{"formula": "TaMnNi2", "sg": "P4/mmm", "xc": "r2SCAN", "imaginary part of the interband dielectric function at 3 eV": 24, "imaginary part of the interband dielectric function at 5 eV": 10}
{"formula": "Cu3ZrTe4", "sg": "No. 215", "xc": "r2SCAN+rVV10", "imaginary part of the interband dielectric function at 0.5 eV": 14, "imaginary part of the interband dielectric function at 0.75 eV": 4.6, "imaginary part of the interband dielectric function at 1 eV": 3.9, "imaginary part of the interband dielectric function at 1.25 eV": 2.3, "imaginary part of the interband dielectric function at 1.5 eV": 1.7, "imaginary part of the interband dielectric function at 2 eV": 0.55}
{"formula": "antiperovskite Nd3InC", "xc": "r2SCAN", "imaginary part of the interband dielectric function at 0.5 eV": 33, "imaginary part of the interband dielectric function at 0.75 eV": 29, "imaginary part of the interband dielectric function at 1 eV": 19, "imaginary part of the interband dielectric function at 1.25 eV": 15, "imaginary part of the interband dielectric function at 1.5 eV": 15, "imaginary part of the interband dielectric function at 2 eV": 20}
{"formula": "SrAu2Te2", "sg": "No. 164", "xc": "r2SCAN+rVV10", "imaginary part of the interband dielectric function at 0.5 eV": 13, "imaginary part of the interband dielectric function at 0.75 eV": 9.7, "imaginary part of the interband dielectric function at 1 eV": 7.0, "imaginary part of the interband dielectric function at 1.25 eV": 5.7, "imaginary part of the interband dielectric function at 1.5 eV": 4.9, "imaginary part of the interband dielectric function at 2 eV": 6.8}